Formula & Space group & Method & Volume of the unit cell (Z = 4) [Å³] \\
\hline
NaPbCoH$_6$ & F-43m & BEEF-vdW & 389.9 \\